{"compound": "fergusonite GdNbO₄", "method": "r²SCAN shifted to the HSE06 gap", "direct-transition absorption onset at α = 1 × 10⁴ cm⁻¹ [eV]": 5.38, "calculated onset–gap separation (E_onset − E_gap) [eV]": 0.13, "direct-transition absorption onset at α = 10 × 10⁴ cm⁻¹ [eV]": 5.66, "linear absorption coefficient (direct transitions, 589 nm) [per μm]": 0.00, "ideal solar cell efficiency for a 0.5 μm thick absorber with direct absorption only [%]": 0.0}
{"compound": "SrCaFe2O5", "space_group": "Pna21", "method": "r2SCAN", "Neel temperature [K]": 690, "T_MF [K]": 1030, "paramagnetic Curie temperature θ_p [K]": -1010, "magnon band width [meV]": 120, "maximum magnon velocity v_max [km s⁻¹]": 39, "smallest spin wave velocity [km s⁻¹]": 33}
{"compound": "half-Heusler NbIrGe", "method": "PET-OMAD-S (machine-learned potential)", "longitudinal wave velocity of the polycrystalline aggregate [km s⁻¹]": 4.967, "transverse wave speed c_T in a polycrystalline solid [km s⁻¹]": 2.204, "Debye characteristic temperature from elastic data [K]": 284.1}
{"compound": "HoTeI", "space_group": "Pmmn", "method": "r²SCAN+rVV10", "remark": "4f levels left out", "hull distance [meV/atom]": 4, "crystallographic density D_x [g/cc]": 6.22, "formation energy with SOC [eV atom⁻¹]": -1.615}
{"compound": "Ba5Nb4O15", "space_group": "P-3m1", "system": "(01-13) surface", "method": "r2SCAN", "remark": "on (01−13), next to Ba and O", "r2SCAN E_act for surface dissociation of H₂ (gas-phase initial state) [eV]": 0.409, "r2SCAN H₂* dissociation barrier [eV]": 0.54, "r2SCAN transition-state energy for H₂ dissociation [eV]": 0.41, "energy of dissociatively adsorbed H₂ with adjacent fragments, using the r²SCAN functional [eV]": 0.40}
{"compound": "Ba₄Ag₃Zn", "space_group": "Pmm2", "method": "r2SCAN", "elastic shear modulus [GPa]": 8.3, "Young modulus [GPa]": 22.0, "ν": 0.33, "crystallographic density D_x [g/cc]": 5.36, "hydrostatic bulk modulus [GPa]": 20.7, "universal anisotropy index (5G_V/G_R + K_V/K_R − 6)": 0.88}
{"compound": "C₁₃H₂₁Cl₂Ir", "space_group": "P1̄", "method": "r²SCAN+rVV10 shifted to the HSE06 gap", "RI (long-wavelength limit)": 1.77, "high-frequency relative permittivity": 3.14, "refractive index at 589 nm": 1.81, "long-wavelength Δn": 0.106, "Δn(589 nm)": 0.125, "Abbe number": 30}
{"compound": "Al₅O₃N₃", "space_group": "Pmm2", "method": "r2SCAN", "remark": "signs depend on the cell's orientation", "electronic term of the EO tensor element r33 [pm/V]": -0.25}
{"compound": "Ca₂Pd₆P₃", "space_group": "P6̄2m", "method": "r2SCAN", "average volume per atom [Å^3/atom]": 17.2}
{"compound": "Be3ZnSe3Te", "space_group": "Pm", "method": "HSE06", "calculated minimum direct band gap [eV]": 2.839}
{"compound": "PbS₃O₁₀", "space_group": "Pbcn", "method": "r2SCAN", "occupation n_2p per O atom": 4.8, "centroid of the occupied O 2p PDOS (E_VBM = 0) [eV]": -2.95}
{"compound": "C₂H₁₀Co₂F₄N₂O₆P₂", "space_group": "C2/c", "method": "r²SCAN+rVV10", "average Bader charge of F [e]": -0.81}